Calculations on Ti3Fe2Ni [P4/mmm] with r²SCAN yield a G-modulus of 68.4 GPa, a modulus of elasticity of 177 GPa, a ν of 0.30, a mass density of 6.54 g/cm³, a bulk modulus of 145 GPa and an elastic anisotropy (universal index) of 0.10. With r²SCAN, we obtain for Nb2IrPd [P4/mmm] a mean atomic volume of 16 A^3/atom. With HSE, we obtain for RbCdPuS3 [P2_1/m] a calculated bandgap of 2.1 eV. Calculations on Ti3GeO7 [P2_1/m] with r²SCAN yield a formation energy of -2.9 eV per atom. With r2SCAN+U, we obtain for K3Co2PaO6 [C2/m] a hole effective density of states (Nv) at room temperature of 2e+20 per cm³, a valence-band separation Ev1 − Ev2 within the VBM spin channel of 0.00 eV and an energy separation between the spin-up and spin-down valence-band maxima of 0.19 eV. Calculations on CaRu2O6 [P-31m] with r2SCAN+SOC yield a MAE per unit volume of 3.57 MJ/m³ and a magnetic anisotropy energy (MAE) of 1.3 meV per magnetic atom. With r²SCAN, we obtain for C13H12O5 [P2_1] an Eg (r2SCAN, no SOC) of 3.86 eV. With HSE, we obtain for Pb substituting for Mg in Sr2MgAg [Fm-3m] (1 in 8) a N(E) within ~0.4 eV of EF of 0.684 states/eV per atom. Calculations on ErFeB4 [Pbam] with r²SCAN yield a shortest B–B distance of 1.70 Å, a closest Fe–B contact distance of 2.22 Å and a closest Er–B contact distance of 2.56 Å. Calculations on UZrRh6 [P4/mmm] with r²SCAN yield a U 6d electron count per atom (filled states) of 3.2, a centroid of the occupied U 6d PDOS (EF = 0) of -3.58 eV, a U 5f electron count per atom (filled states) of 2.8, a centroid of the occupied U 5f PDOS (EF = 0) of -2.01 eV, a Zr 4d electron count per atom (filled states) of 2.8 and a centroid of the occupied Zr 4d PDOS (EF = 0) of -2.97 eV. With r²SCAN, we obtain for CaIn2TiO6 [R3] an elastic constant C11 of 279 GPa, an elastic constant C12 of 148 GPa, an elastic constant C13 of 105 GPa, an elastic constant C33 of 223 GPa, an elastic constant C44 of 60.9 GPa and an elastic constant C14 of 9.4 GPa. With PET-OMAD-S (machine-learned potential), we obtain for Y2ZrScP2 [Immm] a formation energy of -1.1 eV per atom. With r²SCAN, we obtain for Li3TaO4 [Pmn21] (remark: signs depend on the cell's orientation) an EO coefficient r33 of 1.26 pm/V, an EO coefficient r13 of 0.49 pm/V, an EO coefficient r51 of 0.38 pm/V, an EO coefficient r42 of 0.35 pm/V and an EO coefficient r23 of 0.16 pm/V. Calculations on TiAu2 [I4/mmm] with PBEsol+DMFT at 600 K with a fixed double counting yield a proportion of states on the magnetic ions at the poorer edge of the DMFT band gap, defined as 0 if the gap is absent or set by a broad band of 0.00 %. Calculations on a substitutional Al impurity at the Be site (AlBe) in Ag2BeSiS4 [I-4] with r2SCAN with HSE06 band edges yield a zero-phonon energy for hole capture at a centre of charge -1 of 2.91 eV, a relaxation energy for hole capture in charge state -1 of 0.53 eV, an average phonon energy for hole capture in charge state -1 of 30 meV, a S (Huang–Rhys, lower bound) for h⁺ capture at q = -1 of 18.0, a classical hole capture barrier from the configuration coordinate diagram (initial charge -1) of 2.64 eV and an Eem (radiative h⁺ capture, initial charge -1) of 2.38 eV. With r2SCAN+rVV10, we obtain for amorphous Si0.9Al0.1OxNy (N/(N+O) = 0.2) (remark: a learned potential made the glass) a specific heat capacity in the harmonic approximation at 100 K of 0.229 J/g·K, a specific heat capacity in the harmonic approximation at 150 K of 0.383 J/g·K, a specific heat capacity in the harmonic approximation at 200 K of 0.517 J/g·K, a specific heat capacity in the harmonic approximation at 250 K of 0.631 J/g·K, a specific heat capacity in the harmonic approximation at room temperature of 0.727 J/g·K and a specific heat capacity in the harmonic approximation at 400 K of 0.873 J/g·K.